orthorhombic ZrGe2 [Cmcm, orthorhombic] by DFT-r2SCAN => charge-current spin polarization P_j (majority spin positive) 0.00 %, lowest intraband plasma frequency over all polarization directions 2.17 eV, maximum directional plasma frequency ω_p,max 4.01 eV, ρ_0λ 25.6 10⁻¹⁶ Ω m², minimum ρλ over the transport axes 19.2 10⁻¹⁶ Ω m², worst-axis ρλ product 55.0 10⁻¹⁶ Ω m²
cubic Nb2O3F3 [F-43m, cubic] by DFT-r2SCAN => charge-current spin polarization P_j (majority spin positive) 100 %, lowest intraband plasma frequency over all polarization directions 0.25 eV, maximum directional plasma frequency ω_p,max 0.25 eV, ρ_0λ 774.7 10⁻¹⁶ Ω m², minimum ρλ over the transport axes 774.7 10⁻¹⁶ Ω m², worst-axis ρλ product 774.7 10⁻¹⁶ Ω m²
orthorhombic Ir2Mg2Ge [Immm, orthorhombic] by DFT-r2SCAN => charge-current spin polarization P_j (majority spin positive) 0.00 %, lowest intraband plasma frequency over all polarization directions 4.19 eV, maximum directional plasma frequency ω_p,max 6.84 eV, ρ_0λ 12.5 10⁻¹⁶ Ω m², minimum ρλ over the transport axes 9.0 10⁻¹⁶ Ω m², worst-axis ρλ product 19.3 10⁻¹⁶ Ω m²
cubic Ca3GeCl3 [Pm-3m, cubic] by r²SCAN+rVV10 => charge-current spin polarization P_j (majority spin positive) -20 %, rms Fermi velocity 3.48 10⁵ m/s, lowest intraband plasma frequency over all polarization directions 2.45 eV, ρ_0λ 30.1 10⁻¹⁶ Ω m², minimum ρλ over the transport axes 30.1 10⁻¹⁶ Ω m², worst-axis ρλ product 30.1 10⁻¹⁶ Ω m²